| Formula | Symmetry | Method | Remark | Total spin moment [μB/formula unit] |
|---|---|---|---|---|
| orthorhombic YHf₃Ir₂ | #26 | r2SCAN meta-GGA | - | 0.00 |
| HfFeGe2 | Pbam | r2SCAN meta-GGA | - | 0.00 |
| monoclinic TaSb₃O₈ | #7 | r2SCAN+rVV10 | - | 0.00 |
| ramsdellite MnO2 | Pnma | PBE+U | not the ground state | 3.0 |
| Sr3CrP3 | Cmce | r2SCAN+rVV10 | - | 3.00 |
| orthorhombic Li₂V(PO₄)F₂ | #62 | HSE06 hybrid DFT | the magnetic order is undecided | 2.0 |
| trigonal BaOsSbO₆ | #149 | DFT-LDA | another spin order may be lower | 1.38 |
| tetragonal Zr₃Bi | #123 | r2SCAN meta-GGA | - | 0.00 |
| rhombohedral silicon dicarbide | #166 | r2SCAN meta-GGA | - | 0.00 |
| orthorhombic Zn₂AlSi₂N₅ | #20 | DFT (PBE) | - | 0.00 |
| orthorhombic FeNiRh | #44 | r2SCAN meta-GGA | - | 4.94 |
| orthorhombic lanthanum manganite | #62 | r2SCAN+rVV10 | - | 4.0 |